Simulation summary

Compound & Symmetry & Method & Result \\
\hline
Ru5Rh2 & C2/m, #12 & PET-OMat-S (machine-learned potential) & conventional cell volume (14 atoms) 194.2 Å³; volume per atom 13.87 Å³ \\
CsAuUS3 & Cmcm, #63 & r2SCAN+rVV10 & unit cell volume 648.5 Å³; number of atoms in the cell 24 \\
Rb2Li2ThO4 & C2/m, #12 & r2SCAN+D3(BJ) & volume of the unit cell (18 atoms) 284.5 Å³ \\
Zr2Ga & P63/mmc, #194 & r2SCAN meta-GGA & conventional cell volume (6 atoms) 119.8 Å³ \\
YCuMg5 & P4/mmm, #123 & PET-OMat-S (machine-learned potential) & volume of the conventional unit cell (7 atoms) 160.5 Å³ \\
ordered Ga0.5Al0.5P & Cm, #8 & MACE-MPA-0 (machine-learned potential) & volume of the conventional unit cell 502.4 Å³; number of atoms in the cell 24 \\
Co3O2(BO3) ludwigite & - & r2SCAN+U & unit cell volume 331.6 Å³; number of formula units Z 4 \\
RaMnAs2 & Pmm2, #25 & r2SCAN meta-GGA & volume of the unit cell (Z = 4) 437.1 Å³ \\
MnBi2 & P-3m1, #164 & r2SCAN+rVV10 & unit-cell volume 79.80 Å³; number of atoms in the cell 3 \\
zirconium triselenide (ZrSe3) & P21/m, #11 & HSE06+D3 & volume of the unit cell 179.4 Å³; number of formula units Z 2; volume per atom 22.43 Å³ \\
NdY2Ta3O12 & C2/c & r2SCAN meta-GGA & cell volume (Z = 4) 907.9 Å³; volume per atom 12.61 Å³ \\
CsPrP4O12 & P21, #4 & r2SCAN meta-GGA & unit cell volume (36 atoms) 583.9 Å³ \\
CaAuAs & P-6m2, #187 & HSE06 hybrid DFT & unit cell volume (Z = 1) 68.61 Å³ \\
Pt3Cu & P63/mmc & PET-MAD-S 1.6 (machine-learned potential) & unit cell volume (8 atoms) 115.9 Å³ \\
titanium(IV) sulfide (TiS2) & P42/mnm, #136 & DFT (PBEsol) & volume of the conventional unit cell (6 atoms) 113.5 Å³; volume per atom 18.92 Å³ \\
RbFe2N2 & I4/mmm & r2SCAN meta-GGA & volume of the unit cell 144.6 Å³; number of formula units Z 2; volume per atom 14.46 Å³ \\